Simulation summary

Sn3La3Ca2 [P6_3/mcm] / r²SCAN / electrons per atom (filled shells, La 5d) 2.1 / band centre from the Fermi level (filled shells, La 5d) -1.49 eV / electrons per atom (filled shells, La 4f) 0.1 / band centre from the Fermi level (filled shells, La 4f) -1.00 eV / electrons per atom (filled shells, Sn 5s) 1.5 / band centre from the Fermi level (filled shells, Sn 5s) -6.83 eV
InAuHfMg [P4mm] / r²SCAN / electrons per atom (filled shells, Hf 5d) 3.2 / band centre from the Fermi level (filled shells, Hf 5d) -2.22 eV / electrons per atom (filled shells, Au 5d) 9.6 / band centre from the Fermi level (filled shells, Au 5d) -5.35 eV / electrons per atom (filled shells, In 5s) 1.2 / band centre from the Fermi level (filled shells, In 5s) -6.00 eV
GaCuTi4N2 [P-6m2] / r²SCAN / electrons per atom (filled shells, Ga 4p) 2.3 / band centre from the Fermi level (filled shells, Ga 4p) -2.94 eV / electrons per atom (filled shells, N 2p) 4.1 / band centre from the Fermi level (filled shells, N 2p) -5.55 eV
GaRu2 [I4/mmm] / r²SCAN / electrons per atom (filled shells, Ru 4d) 7.2 / band centre from the Fermi level (filled shells, Ru 4d) -3.16 eV / electrons per atom (filled shells, Ga 4s) 1.0 / band centre from the Fermi level (filled shells, Ga 4s) -7.58 eV / electrons per atom (filled shells, Ga 4p) 2.2 / band centre from the Fermi level (filled shells, Ga 4p) -4.37 eV
Ga5Ca3 [Cmcm] / r²SCAN / electrons per atom (filled shells, Ga 4s) 1.2 / band centre from the Fermi level (filled shells, Ga 4s) -6.46 eV / electrons per atom (filled shells, Ga 4p) 2.6 / band centre from the Fermi level (filled shells, Ga 4p) -2.59 eV
Mo2TbKO8 [Pbcn] / r²SCAN / electrons per atom (filled shells, K 3p) 6.0 / band centre from the valence band top (filled shells, K 3p) -10.79 eV / electrons per atom (filled shells, Tb 5d) 1.1 / band centre from the valence band top (filled shells, Tb 5d) -2.92 eV / electrons per atom (filled shells, Mo 4d) 3.4 / band centre from the valence band top (filled shells, Mo 4d) -3.74 eV
CeRhSn2 [Cmcm] / r²SCAN / electrons per atom (filled shells, Sn 5s) 1.3 / band centre from the Fermi level (filled shells, Sn 5s) -7.60 eV / electrons per atom (filled shells, Sn 5p) 2.6 / band centre from the Fermi level (filled shells, Sn 5p) -2.74 eV
Ba3Te2Br [C2/m] / r2SCAN+rVV10 / electrons per atom (filled shells, Br 4p) 5.8 / band centre from the Fermi level (filled shells, Br 4p) -6.16 eV
VSnO2 [C2/m] / r2SCAN+U / electrons per atom (filled shells, Sn 5s) 1.5 / band centre from the Fermi level (filled shells, Sn 5s) -6.65 eV / electrons per atom (filled shells, Sn 5p) 1.8 / band centre from the Fermi level (filled shells, Sn 5p) -4.65 eV / electrons per atom (filled shells, V 3d) 3.1 / band centre from the Fermi level (filled shells, V 3d) -2.87 eV
NpBiRb2Se4 [P2/m] / r2SCAN+rVV10 / electrons per atom (filled shells, Np 5f) 4.2 / band centre from the valence band top (filled shells, Np 5f) -0.28 eV / electrons per atom (filled shells, Se 4p) 4.8 / band centre from the valence band top (filled shells, Se 4p) -2.51 eV
Sr2Ir4Ge3As [P-4m2] / r²SCAN / electrons per atom (filled shells, As 4s) 1.6 / band centre from the Fermi level (filled shells, As 4s) -12.02 eV / electrons per atom (filled shells, As 4p) 3.5 / band centre from the Fermi level (filled shells, As 4p) -4.50 eV
FeTi4 [I4/mmm] / r²SCAN / electrons per atom (filled shells, Ti 3d) 3.0 / band centre from the Fermi level (filled shells, Ti 3d) -1.40 eV / electrons per atom (filled shells, Fe 3d) 7.0 / band centre from the Fermi level (filled shells, Fe 3d) -1.90 eV
TaTi2Ge2 [P4/mbm] / r²SCAN / electrons per atom (filled shells, Ti 3d) 3.0 / band centre from the Fermi level (filled shells, Ti 3d) -1.81 eV / electrons per atom (filled shells, Ta 5d) 4.1 / band centre from the Fermi level (filled shells, Ta 5d) -1.89 eV / electrons per atom (filled shells, Ge 4s) 1.3 / band centre from the Fermi level (filled shells, Ge 4s) -9.53 eV
L12 PdNi3 / r²SCAN / electrons per atom (filled shells, Ni 3d) 8.8 / band centre from the Fermi level (filled shells, Ni 3d) -2.19 eV / electrons per atom (filled shells, Pd 4d) 9.3 / band centre from the Fermi level (filled shells, Pd 4d) -3.78 eV
IrNi3Ge2 [Pmc2_1] / r²SCAN / electrons per atom (filled shells, Ge 4p) 3.0 / band centre from the Fermi level (filled shells, Ge 4p) -4.92 eV
Ni3TiSb2P6O24 [R3] / r2SCAN+U / electrons per atom (filled shells, Ni 3d) 8.2 / band centre from the valence band top (filled shells, Ni 3d) -2.50 eV / electrons per atom (filled shells, Ti 3d) 1.9 / band centre from the valence band top (filled shells, Ti 3d) -4.56 eV / electrons per atom (filled shells, Sb 5s) 1.3 / band centre from the valence band top (filled shells, Sb 5s) -7.37 eV
PtY5Te4 [I4/mmm] / r2SCAN+rVV10 / electrons per atom (filled shells, Te 5p) 4.5 / band centre from the Fermi level (filled shells, Te 5p) -4.19 eV
Au3MgSc2 [P4/mmm] / r²SCAN / electrons per atom (filled shells, Sc 3d) 1.9 / band centre from the Fermi level (filled shells, Sc 3d) -2.56 eV / electrons per atom (filled shells, Au 5d) 9.7 / band centre from the Fermi level (filled shells, Au 5d) -5.18 eV
UBa2Na2O2S4 [P-1] / r²SCAN / electrons per atom (filled shells, Ba 5p) 6.0 / band centre from the valence band top (filled shells, Ba 5p) -11.69 eV / electrons per atom (filled shells, U 6d) 2.3 / band centre from the valence band top (filled shells, U 6d) -3.83 eV / electrons per atom (filled shells, U 5f) 2.7 / band centre from the valence band top (filled shells, U 5f) -2.03 eV
InKBrCl [P4mm] / r2SCAN+rVV10 / electrons per atom (filled shells, K 3p) 6.0 / band centre from the valence band top (filled shells, K 3p) -14.09 eV / electrons per atom (filled shells, In 5s) 1.9 / band centre from the valence band top (filled shells, In 5s) -3.20 eV / electrons per atom (filled shells, In 5p) 0.9 / electrons per atom (filled shells, Br 4p) 5.4
monoclinic SnCu2S3 / r²SCAN / electrons per atom (filled shells, Cu 3d) 9.7 / band centre from the Fermi level (filled shells, Cu 3d) -2.23 eV / electrons per atom (filled shells, Sn 5s) 1.3 / band centre from the Fermi level (filled shells, Sn 5s) -9.11 eV / electrons per atom (filled shells, Sn 5p) 1.9 / electrons per atom (filled shells, S 3p) 4.8
Y2LaSr3Te6 [C2/m] / r2SCAN+rVV10 / electrons per atom (filled shells, Te 5p) 4.9 / band centre from the Fermi level (filled shells, Te 5p) -4.07 eV
Sn2AgTlCl6 [P1] / r2SCAN+rVV10 / electrons per atom (filled shells, Tl 6s) 2.0 / band centre from the valence band top (filled shells, Tl 6s) -3.64 eV / electrons per atom (filled shells, Tl 6p) 0.8 / electrons per atom (filled shells, Ag 4d) 9.9 / band centre from the valence band top (filled shells, Ag 4d) -1.78 eV / electrons per atom (filled shells, Sn 5s) 1.9
Ba3LaInO6 [R-3c] / r²SCAN / electrons per atom (filled shells, Ba 5p) 5.9 / band centre from the valence band top (filled shells, Ba 5p) -10.71 eV / electrons per atom (filled shells, La 5d) 1.3 / band centre from the valence band top (filled shells, La 5d) -1.88 eV / electrons per atom (filled shells, La 4f) 0.3 / band centre from the valence band top (filled shells, La 4f) -0.95 eV